According to DFT-r2SCAN, B2 HfPt has a conventional cell volume (Z = 1) of 36.34 Å³.

According to DFT-HSE06, Hf3PtS7Te (space group #160) has a conventional cell volume (hexagonal axes, Z = 3) of 844.8 Å³.

According to DFT-r2SCAN, CaAu6Bi2 (space group #156) has a conventional cell volume of 385.2 Å³ and a number of atoms in the cell of 18.

According to PET-MAD-S 1.6 (machine-learned potential), Ti4MoN5 (space group #12) has a conventional cell volume (Z = 2) of 191.9 Å³.

According to r²SCAN+rVV10, NiCu4 (space group #87) has a conventional cell volume (10 atoms) of 110.5 Å³.

According to DFT-PBE, fluorite-type PtSn2 (space group Fm-3m) has a conventional cell volume of 280.1 Å³, a number of atoms in the cell of 12 and a volume per atom of 23.35 Å³.

At the DFT-r2SCAN level, Ca3Mn4Si4 (space group #139) shows a conventional cell volume of 424.8 Å³ and a number of formula units Z of 2.

According to DFT-r2SCAN, B11 ZrAg (space group #129) has a conventional cell volume of 80.00 Å³, a number of atoms in the cell of 4 and a volume per atom of 20.00 Å³.

According to optB88-vdW, In2LuAlS6 (space group #146) has a conventional cell volume (hexagonal axes) of 649.5 Å³ and a number of atoms in the cell of 30.

According to r²SCAN+rVV10, Bi2OS2 (space group #12) has a conventional cell volume (20 atoms) of 465.2 Å³ and a volume per atom of 23.26 Å³.

According to MACE-MPA-0 (machine-learned potential), FeIr2Al4 (space group #131) has a conventional cell volume of 202.4 Å³ and a number of formula units Z of 2.

At the DFT-r2SCAN level, FeCoB (space group #69) shows a conventional cell volume (Z = 8) of 211.9 Å³.

According to DFT-r2SCAN, K2In3 (space group I4/mmm) has a conventional cell volume of 716.8 Å³ and a number of formula units Z of 4.

At the DFT-PBEsol level, ZrAg2Cd (space group #225) shows a conventional cell volume of 295.0 Å³ and a number of formula units Z of 4.

According to MACE-MPA-0 (machine-learned potential), Hf2ZrNbO8 (space group #111) has a conventional cell volume of 135.0 Å³ and a number of formula units Z of 1.

According to DFT-r2SCAN, MgCd2Zn5O8 (space group #156) has a conventional cell volume of 205.2 Å³, a number of formula units Z of 1 and a volume per atom of 12.82 Å³.

According to r²SCAN+rVV10, AuO2 (space group #69) has a conventional cell volume (Z = 4) of 187.5 Å³ and a volume per atom of 15.63 Å³.

At the vdW-DF3-opt2 level, GeC2N4 (space group #224) shows a conventional cell volume of 326.9 Å³ and a number of atoms in the cell of 14.

At the r²SCAN+U level, Cs2VBr6 (space group #139) shows a conventional cell volume (18 atoms) of 627.3 Å³.

According to DFT-r2SCAN, Y3Hg2Al7 (space group #166) has a conventional cell volume (hexagonal axes) of 723.3 Å³, a number of atoms in the cell of 36 and a volume per atom of 20.09 Å³.

According to DFT-PBEsol, Sr2Si5N8 (space group #31) has a conventional cell volume (30 atoms) of 364.2 Å³.

At the optB86b-vdW level, Sn2NBr (space group C2/c) shows a conventional cell volume of 391.4 Å³ and a number of formula units Z of 4.

According to DFT-PBEsol, Ge2Sn3SiN8 (space group #6) has a conventional cell volume of 194.9 Å³ and a number of formula units Z of 1.

At the DFT-PBE level, TiTaSi4 (space group #22) shows a conventional cell volume of 346.3 Å³ and a number of formula units Z of 4.

At the PET-MAD-S 1.6 (machine-learned potential) level, Pb4SnSeS4 (space group #44) shows a conventional cell volume (Z = 2) of 538.8 Å³.

According to DFT-PBEsol, TiSi (space group Fm-3m) has a conventional cell volume of 127.8 Å³ and a number of formula units Z of 4.

At the SevenNet-0 (machine-learned potential) level, TaSi7C8 (space group #160) shows a conventional cell volume (hexagonal axes, 48 atoms) of 523.1 Å³ and a volume per atom of 10.90 Å³.

At the MACE-MPA-0+D3(BJ) (machine-learned potential) level, 3R-MoSSe shows a conventional cell volume (hexagonal axes) of 167.8 Å³ and a number of formula units Z of 3.

At the DFT-PBEsol level, Na2ZnGeTe4 (space group I-4) shows a conventional cell volume of 520.5 Å³ and a number of atoms in the cell of 16.

At the DFT-r2SCAN level, MnRh5 (space group #65) shows a conventional cell volume of 165.6 Å³ and a number of atoms in the cell of 12.

At the r²SCAN+rVV10 level, TiTe3 (space group #11) shows a conventional cell volume (Z = 2) of 218.0 Å³.

According to DFT-r2SCAN, BaCu2Te2 (space group #62) has a conventional cell volume of 517.0 Å³ and a number of formula units Z of 4.